Computed values

* wurtzite BP: LDA cell volume V 45.36 Å³, number of atoms in the cell 4
* TaMo5 (C2/m): r²SCAN conventional cell volume 191.7 Å³, number of atoms in the cell 12
* Sr2TiGeO6 (Fm-3m): GGA-PBE conventional cell volume 473.2 Å³, number of formula units Z 4
* tetragonal intermetallic Ti2PtZn (P4/mmm): MACE-MPA-0 (machine-learned potential) cell volume V 62.82 Å³, number of formula units Z 1, volume per atom 15.71 Å³
* monoclinic Pb7Te2Cl10 (Pm): GGA-PBE volume of the conventional unit cell (Z = 1) 605.9 Å³
* B5AlN4P2 (R3): GGA-PBEsol volume of the unit cell (hexagonal axes, Z = 3) 315.8 Å³
* cubic La3GeN (Pm-3m): rMS-RPBEl unit cell volume (5 atoms) 126.4 Å³, volume per atom 25.27 Å³
* tetragonal ordered Hf0.25Ti0.75N (P4/mmm): GGA-PBEsol unit-cell volume 79.85 Å³, number of atoms in the cell 8